Simulation summary

Calculations on tetragonal CuOSSc (P4/nmm) with GGA-PBEsol yield a ρ of 4.93 g/cm3.
Calculations on cubic GeHfNi (F-43m) with GGA-PBE yield a formation energy of -0.74 eV/atom.
Calculations on trigonal BInPSb (P3m1) with WC yield a calculated lowest direct band-gap energy E_dir of 0.464 eV.
With r²SCAN+U, we obtain for CrO2 (P41212) a ρ of 3.05 g/cm3, an E_compound − E_competing phases of 281 meV per atom and a DOS at the Fermi level of 0.09 per eV per atom. When CrO2 (tetragonal, P42/mnm) is measured, the density is 4.89 g/cm³ (298 K).
Calculations on monoclinic Cl4GaLi (P21/c) with HSE yield a calculated min. direct gap of 6.04 eV.
With GGA-PBE, we obtain for Mg2Cu3Si-type Co3GeMn2 an anisotropy field μ0H_A (PBE) of 0.6 T, a PBE magnetic hardness parameter of 0.40, a BH_max limit (DFT-PBE) of 526 kJ/m³ and a spontaneous magnetization μ_0M_s in GGA-PBE of 1.75 T.
With rev-vdW-DF2, we obtain for rhombohedral AsF3 (R3m) a calculated min. direct gap of 6.14 eV.
Calculations on hexagonal Mn3N2 (P63/mmc) with GGA-PBE yield a cell volume per atom of 10.1 Å³ per atom.